Computed values

When ScP$_{3}$O$_{9}$ (Cc, no. 9) is calculated with r2SCAN meta-GGA, the formation energy is -2.68 eV/atom.
When BaAu$_{4}$Sn$_{6}$ (P-6m2, no. 187) is calculated with r2SCAN meta-GGA, the formation energy is -0.23 eV/atom.
When Sc$_{2}$Rh$_{3}$Si$_{5}$ (Ibam, no. 72) is calculated with r2SCAN meta-GGA, the formation energy is -0.91 eV/atom.
We ran r2SCAN meta-GGA on Zr$_{2}$AuIn$_{2}$ (P4/m, no. 83) and found that its formation energy is -0.42 eV/atom.
When Re$_{2}$S$_{2}$SeTe (P3m1, no. 156) is calculated with r²SCAN+D3(BJ), the formation energy is -0.18 eV/atom.
When Mn$_{3}$Pd$_{2}$PtNi$_{6}$ (C2/m, no. 12) is calculated with DFT (PBEsol), the formation energy is -0.12 eV/atom.
When TbB$_{4}$ (P4/mbm, no. 127) is calculated with BLYP, the formation energy is -0.57 eV/atom.
We ran r2SCAN meta-GGA on Y$_{2}$Cr$_{2}$Co$_{15}$ (R-3m, no. 166) and found that its formation energy is 0.01 eV/atom.
When tetragonal CsAuCl$_{3}$ perovskite is calculated with PBE0, the formation energy is -1.14 eV/atom.
When CdHgZn$_{4}$Se$_{2}$Te$_{4}$ (C222, no. 21) (2/2 SL) is calculated with r2SCAN meta-GGA, the formation energy is -0.41 eV/atom.
When Ta$_{3}$PdPt$_{2}$ (P4/mmm, no. 123) is calculated with SOGGA11, the formation energy is -0.59 eV/atom.
When Ac2FePuO8 (P-1) is calculated with r²SCAN+U, the formation energy is -2.82 eV/atom.
We ran r2SCAN meta-GGA on Ga$_{3}$BP$_{4}$ (P-4m2, no. 115) and found that its formation energy is -0.34 eV/atom.
When Pb$_{3}$TiO$_{5}$ (P2$_{1}$/m, no. 11) is calculated with HSE06 hybrid DFT, the formation energy is -1.78 eV/atom.
We ran HSE06 hybrid DFT on PtAgZn$_{2}$ (Fm-3m, no. 225) and found that its formation energy is -0.40 eV/atom.
When Ti$_{2}$V$_{3}$C$_{4}$ (C2/m, no. 12) is calculated with DFT (PBEsol), the formation energy is -0.73 eV/atom.
We ran r2SCAN meta-GGA on HfV2N3 (Immm) (no spin) and found that its formation energy is -1.36 eV/atom.
When Ag$_{3}$BeF$_{5}$ (I4/mcm, no. 140) is calculated with r2SCAN meta-GGA, the formation energy is -1.95 eV/atom.
We ran r²SCAN+rVV10 on Y$_{2}$I$_{2}$Cl (C2/m, no. 12) and found that its formation energy is -1.60 eV/atom.
When BaZrV2O8 (P-3m1) is calculated with HSE06 hybrid DFT, the formation energy is -2.97 eV/atom.
We ran r2SCAN meta-GGA on Pd4Be3Si (R3) and found that its formation energy is -0.50 eV/atom.
When Mg2GaVN4 (Pmn21) is calculated with r2SCAN meta-GGA, the formation energy is -1.00 eV/atom.
When K$_{3}$LuV$_{2}$O$_{8}$ (P-3m1, no. 164) is calculated with r2SCAN meta-GGA, the formation energy is -2.80 eV/atom.
When CrCo$_{3}$ (Pmmn, no. 59) is calculated with r2SCAN meta-GGA, the formation energy is 0.16 eV/atom.